First-principles data

When Pd₆SiAs (space group Pmc2₁, orthorhombic) is calculated with DFT-r2SCAN, the G is 29 GPa and the modulus of elasticity in tension is 83 GPa.